Na2Sc2UTe6 (space group C2/m)
functional: HSE06
computed band gap: 1.65 eV

Al3AsSe3 (space group Cm)
functional: r2SCAN+rVV10
vibrational free energy (50 K): 40 meV/atom
vibrational free energy (100 K): 37 meV/atom
vibrational free energy (200 K): 20 meV/atom
vibrational free energy (600 K): -129 meV/atom
vibrational free energy (1000 K): -349 meV/atom

La4Zn2O (space group I4/mmm)
functional: r²SCAN
reflectance (450 nm): 56 %
reflectance (550 nm): 61 %
reflectance (633 nm): 55 %
reflectance (650 nm): 55 %

CoPaTe2 (space group R3m)
functional: HSE06
sizes of the largest moments within atomic spheres (Co): 1.30 μB
sizes of the largest moments within atomic spheres (Pa): 0.82 μB

Ca2YBiO6 (space group R3), T/K = 600
functional: r²SCAN
lattice thermal conductivity (a): 3.9 W/(m K)
lattice thermal conductivity (b): 3.9 W/(m K)
lattice thermal conductivity (c): 3.5 W/(m K)

Ca2Fe2Ni15 (space group R-3m)
functional: r²SCAN
volume: 12.5 Å³/atom

PdAu3In (space group Cmcm)
functional: r²SCAN
elastic constant (C11): 179 GPa
elastic constant (C12): 114 GPa
elastic constant (C13): 139 GPa
elastic constant (C22): 162 GPa
elastic constant (C23): 134 GPa
elastic constant (C33): 168 GPa

Ni2(TeO3)Cl2 (space group P2_1/m)
functional: r2SCAN+U
bulk modulus: 52 GPa

Hf2V3Fe (space group R-3m)
functional: PBEsol+DMFT
largest lasting moment of a d shell in the paramagnet: 0.212 μB
largest instantaneous moment of a d shell: 1.910 μB
mass enhancement of the quasiparticles: 1.225

TaCr2InB4 (space group Pmmm)
functional: PBEsol
lowest optical phonon at the zone centre (negative if imaginary): 84.43 cm⁻¹

ordered Hf0.5Zr0.5In (space group P4/mmm)
functional: r²SCAN
permittivity at 633 nm (ε1): 3.6
permittivity at 633 nm (ε2): 17

Cu2SnSe2S (space group Cmc21), electrons
functional: r2SCAN + SOC
remark: The undoped crystal's own electrons and holes change the coefficient by 10 μV/K or more up to 10¹⁸ per cm³ at 300 K, up to 10¹⁹ at 600 K and up to 10²⁰ at 900 K, and the second set's often at heavier doping and lower temperature too. Those values hang on the gap, and on giving electrons and holes the same relaxation time. r2SCAN usually makes a gap too narrow. HSE06 gives these bands a gap of 0.43 eV
highest power factor over relaxation time (300 K): 9.3 ×10¹⁰ W/(m K² s)
highest power factor over relaxation time (600 K): 22 ×10¹⁰ W/(m K² s)
highest power factor over relaxation time (900 K): 28 ×10¹⁰ W/(m K² s)

Ca2HfO4 (space group Pbam)
functional: r²SCAN
vibrational free energy (50 K): 61 meV/atom
vibrational free energy (100 K): 59 meV/atom
vibrational free energy (200 K): 51 meV/atom
vibrational free energy (298 K): 34 meV/atom
vibrational free energy (600 K): -53 meV/atom
vibrational free energy (1000 K): -226 meV/atom

La2Co3RuP4 (space group P-4m2)
functional: r²SCAN
field gradient Vzz (La): -1.33 ×10²¹ V/m²
field gradient's asymmetry (La): 0.79
quadrupole coupling size (La): 6.64 MHz
highest NQR line (La): 1.33 MHz
field gradient Vzz (Ru): -1.96 ×10²¹ V/m²
field gradient's asymmetry (Ru): 0.00

Sc2AgGa (space group Fm-3m)
functional: r²SCAN
plasma frequency: 3.40 eV
rms Fermi velocity: 4.05 ×10⁵ m/s
resistivity times mean free path: 17.7 ×10⁻¹⁶ Ω m²

CaCN2 (space group P21/c)
functional: r2SCAN + SOC
r2SCAN gap with the coupling: 4.49 eV